{"formula": "tetragonal Rh2 Ti1 Zn1", "sg": "P4/mmm, #123", "xc": "r²SCAN", "field gradient Vzz (Zn) [×10²¹ V/m²]": 0.20, "field gradient's asymmetry (Zn)": 0.00, "quadrupole coupling size (Zn) [MHz]": 0.583, "highest NQR line (Zn) [MHz]": 0.175}